First-principles data

Crystal & Symmetry & Theory & Result \\
\hline
Mg$_{2}$TeS & Cm, no. 8 & DFT (r2SCAN) & conventional cell volume 443.7 Å³; number of formula units Z 4; volume per atom 27.73 Å³ \\
ε-SnAg$_{3}$ & Pmmn, no. 59 & DFT (r2SCAN) & conventional cell volume 150.8 Å³; number of formula units Z 2; volume per atom 18.84 Å³ \\
Ti3W3Al2C4 & P3m1 & PET-OMat-S (machine-learned potential) & conventional cell volume 148.1 Å³; number of formula units Z 1 \\
NaBiTe2 & R-3m & SevenNet-0 (machine-learned potential) & conventional cell volume (hexagonal axes, 12 atoms) 401.6 Å³ \\
ZrHfMg$_{2}$N$_{4}$ & R$\bar{3}$m, no. 166 & hybrid DFT (HSE06) & conventional cell volume (hexagonal axes, 24 atoms) 270.7 Å³ \\
BeCdGeS4 & #82 & MACE-MPA-0+D3(BJ) (machine-learned potential) & conventional cell volume 284.8 Å³; number of atoms in the cell 14; volume per atom 20.34 Å³ \\
TiHf$_{3}$N$_{4}$ & Pmmm, no. 47 & DFT (r2SCAN) & conventional cell volume 89.21 Å³; number of formula units Z 1 \\
Ir$_{2}$SrBaO$_{6}$ & P3m1, no. 156 & SevenNet-l3i5 (machine-learned potential) & conventional cell volume (10 atoms) 148.3 Å³ \\
Hf5TiN6 & P2/m & DFT (r2SCAN) & conventional cell volume 134.6 Å³; number of atoms in the cell 12; volume per atom 11.21 Å³ \\
Bi$_{6}$Pt$_{5}$Ca & R32, no. 155 & hybrid DFT (HSE06) & conventional cell volume (hexagonal axes) 891.1 Å³; number of atoms in the cell 36 \\
GaAl$_{2}$InP$_{2}$Sb$_{2}$ & Pm, no. 6 & r2SCAN+D3(BJ)+SOC & conventional cell volume (8 atoms) 203.9 Å³; volume per atom 25.49 Å³ \\
SnHfZrSe$_{6}$ & P3m1, no. 156 & rev-vdW-DF2 & conventional cell volume (9 atoms) 229.6 Å³ \\
In$_{5}$RuHf & P4/mmm, no. 123 & r2SCAN+rVV10 & conventional cell volume (Z = 1) 148.4 Å³ \\
Al$_{4}$GaFe$_{7}$ & P$\bar{3}$m1, no. 164 & DFT (r2SCAN) & conventional cell volume 150.6 Å³; number of formula units Z 1 \\
CaOsB2 & Pnma & DFT (r2SCAN) & conventional cell volume (Z = 4) 197.1 Å³ \\
C$_{12}$H$_{12}$O$_{4}$ & C2/m, no. 12 & r2SCAN+D4 & conventional cell volume (Z = 2) 481.9 Å³; volume per atom 8.605 Å³ \\